Calculated properties

| Compound | Space group | Theory | Remark | Result |
|---|---|---|---|---|
| cubic ZnCuNi6N2 | Pm-3m, cubic | DFT-r2SCAN | the magnetic order is undecided | magnetic moment 0.92 μB/formula unit |
| monoclinic MnLi2P2O8 | C2/c, monoclinic | DFT-r2SCAN | another spin order may be lower | magnetic moment 3.00 μB/formula unit |
| orthorhombic SnPd2 | Pnma, orthorhombic | DFT-r2SCAN | - | total magnetic moment 0.00 μB per formula unit |
| monoclinic Sn8Ga31WSb16Te8 | Cm, monoclinic | r2SCAN+rVV10 | the magnetic order is undecided | magnetic moment 3.00 μB per formula unit |